Computed values

SnF2 (stannous fluoride) [P4/nmm, no. 129] by HSE06+BSE => refractive index at 589 nm with excitons 2.396
rhombohedral lanthanum aluminate [R-3c, no. 167], +3.6% shear strain between [1-100] and [11-20] by HSE06+BSE => refractive index at 589 nm with excitons 2.146 [measured: unstrained LaAlO3 (R-3c): refractive index 2 (single crystal, at 611 nm)]
thortveitite-type In2Ge2O7 [C2/m] by G0W0+BSE => refractive index at 589 nm with excitons 1.879
2H-ScCuO2 [P63/mmc], +2.4% shear strain between [1-100] and [11-20] by HSE06+BSE => refractive index at 589 nm with excitons 2.502
SrAl2O4 [Ama2] by HSE06+BSE => refractive index at 589 nm with excitons 1.719 [measured: SrAl2O4 (P21): refractive index 1.663 (at 589 nm, greatest principal value)]
CsYIn2I6 [R3] by G0W0+BSE => refractive index at 589 nm with excitons 2.184
BaPtTeO6 [P312] by G0W0+BSE => refractive index at 589 nm with excitons 2.011